DFT results

| compound | symmetry | system | method | remark | result | measured |
|---|---|---|---|---|---|---|
| AuSn with 1/10 of the Au sublattice occupied by Co and 5/10 of the Sn sublattice by Sb | - | - | DFT (r2SCAN) | it fails the test of stability | volume change on forming from the elements -1.61 %; heat of formation -0.0830 eV/atom; energy above competing phases 0.052 eV/atom | - |
| InSbO4 | P2_1/c | - | DFT (r2SCAN) | - | vibrational entropy (50 K) 6.0 J/(mol K); vibrational entropy (100 K) 25.2 J/(mol K); vibrational entropy (200 K) 70.2 J/(mol K); vibrational entropy (298 K) 109.8 J/(mol K); vibrational entropy (600 K) 198.0 J/(mol K); vibrational entropy (1000 K) 270.6 J/(mol K) | - |
| Sc4C2Bi | R-3m | - | DFT (r2SCAN) | - | energy above hull 61 meV/atom; cohesive energy 5.48 eV/atom; states at Fermi level 0.30 per eV per atom; unenhanced Sommerfeld coefficient 4.90 mJ/(mol K²); density 5.28 g/cm³; formation energy with spin-orbit coupling -0.664 eV/atom | - |
| Sn2Fe8B3 | Pmmn | - | DFT (r2SCAN) | - | energy above hull 127 meV/atom; cohesive energy 4.84 eV/atom; states at Fermi level 0.50 per eV per atom; unenhanced Sommerfeld coefficient 15.2 mJ/(mol K²); density 7.89 g/cm³; formation energy with spin-orbit coupling -0.041 eV/atom | - |
| Pd6TiGe6 | P6/mmm | - | PBEsol+DMFT | - | electronic heat capacity coefficient γ 29.15 mJ/(mol K²) | - |
| SrCr5Se8 | Cm | - | DFT (r2SCAN) | - | energy above hull 46 meV/atom; cohesive energy 3.82 eV/atom; states at Fermi level 0.29 per eV per atom; unenhanced Sommerfeld coefficient 9.7 mJ/(mol K²); density 5.35 g/cm³ | - |
| PtTiS3O | Cm | - | PBEsol+DMFT | - | electronic heat capacity coefficient γ 2.082 mJ/(mol K²) | - |
| Ag2EuSrS2F2 | P4mm | - | DFT (r2SCAN) | - | energy above hull 31 meV/atom; cohesive energy 4.42 eV/atom; states at Fermi level 0.28 per eV per atom; unenhanced Sommerfeld coefficient 5.28 mJ/(mol K²); density 6.22 g/cm³ | - |
| NaErPO4F | C2/m | - | DFT (r2SCAN) | - | isochoric heat capacity (50 K) 27.2 J/(mol K); isochoric heat capacity (100 K) 70.4 J/(mol K); isochoric heat capacity (200 K) 119.2 J/(mol K); isochoric heat capacity (298 K) 144.8 J/(mol K); isochoric heat capacity (600 K) 178.4 J/(mol K); isochoric heat capacity (1000 K) 191.2 J/(mol K) | - |
| Ru3V3Si2 | R3m | - | DFT (r2SCAN) | - | energy above hull 14 meV/atom; cohesive energy 5.91 eV/atom; states at Fermi level 0.42 per eV per atom; unenhanced Sommerfeld coefficient 7.92 mJ/(mol K²); density 8.31 g/cm³ | - |
| Cu6NiCo2 | P-3m1 | double counting: fixed, bands: pbesol, kelvin: 600 | PBEsol+DMFT at 600 K with a fixed double counting | - | magnetic ions' share of the states at the poorer edge of the gap by DMFT, taken as 0 if there is no gap or a wide band sets it 0.00 %; electronic heat capacity coefficient by DMFT 81 mJ/(mol K²) | - |
| Sc4Pd7Si2 | Pbam | - | DFT (r2SCAN) | - | energy above hull 9 meV/atom; cohesive energy 5.11 eV/atom; states at Fermi level 0.44 per eV per atom; unenhanced Sommerfeld coefficient 13.4 mJ/(mol K²); density 7.70 g/cm³ | - |
| ZnIrLaGe2 | I-4m2 | - | DFT (r2SCAN) | - | energy above hull 102 meV/atom; cohesive energy 4.71 eV/atom; states at Fermi level 0.47 per eV per atom; unenhanced Sommerfeld coefficient 5.60 mJ/(mol K²); density 9.48 g/cm³; formation energy with spin-orbit coupling -0.647 eV/atom | - |
| ZrO2 | P4_2/nmc | - | DFT (r2SCAN) | - | entropy at 298.15 K 54.60 J/(mol K) | ZrO2 (baddeleyite, P21/c): standard entropy = 12.12 cal/(mol K) (298.15 K) |
| Zr2ScYN4 | Imma | - | DFT (r2SCAN) | - | energy above hull 28 meV/atom; cohesive energy 6.85 eV/atom; states at Fermi level 0.24 per eV per atom; unenhanced Sommerfeld coefficient 4.48 mJ/(mol K²); density 6.20 g/cm³ | - |
| Fe2ErSi2 | I4/mmm | - | PBEsol+DMFT | - | electronic heat capacity coefficient γ 15.985 mJ/(mol K²) | - |
| a-HfAlON (20.5 at.% Hf, 19.7 at.% Al, 38.3 at.% O and 21.5 at.% N) | - | - | r²SCAN+rVV10 | a learned potential made the glass | vibrational entropy at 300 K 2.06 k_B per atom; zero-point energy 78.4 meV/atom | - |
| Pu2KO7 | Cmmm | - | DFT (r2SCAN) | - | energy above hull 160 meV/atom; cohesive energy 5.09 eV/atom; states at Fermi level 0.25 per eV per atom; unenhanced Sommerfeld coefficient 6.0 mJ/(mol K²); density 6.42 g/cm³; formation energy with spin-orbit coupling -2.464 eV/atom | - |
| HfZr2InN | P4/mmm | - | DFT (r2SCAN) | - | energy above hull 100 meV/atom; cohesive energy 5.91 eV/atom; states at Fermi level 0.69 per eV per atom; unenhanced Sommerfeld coefficient 8.20 mJ/(mol K²); density 8.95 g/cm³; formation energy with spin-orbit coupling -0.930 eV/atom | - |
| Zn2Au2LaCa | P-3m1 | - | DFT (r2SCAN) | - | energy above hull 18 meV/atom; cohesive energy 3.31 eV/atom; states at Fermi level 0.61 per eV per atom; unenhanced Sommerfeld coefficient 8.64 mJ/(mol K²); density 8.60 g/cm³; formation energy with spin-orbit coupling -0.695 eV/atom | - |
| ordered Sc0.8In0.2N | I4/m | - | DFT (r2SCAN) | - | entropy at 298.15 K 33.96 J/(mol K) | - |
| Ir3CaGe2 | P6/mmm | - | DFT (r2SCAN) | - | energy above hull 59 meV/atom; cohesive energy 5.76 eV/atom; states at Fermi level 0.40 per eV per atom; unenhanced Sommerfeld coefficient 5.70 mJ/(mol K²); density 12.25 g/cm³; formation energy with spin-orbit coupling -0.535 eV/atom | - |
| NiLaGe3 | I4mm | (100) face, film 6.6 angstroms in thickness | PBEsol+DMFT | - | electronic heat capacity coefficient γ 7.130 mJ/(mol K²) | - |
| BaSrZrNbO6 | F-43m | - | DFT (r2SCAN) | - | energy above hull 42 meV/atom; cohesive energy 6.61 eV/atom; states at Fermi level 0.22 per eV per atom; unenhanced Sommerfeld coefficient 5.2 mJ/(mol K²); density 5.99 g/cm³ | - |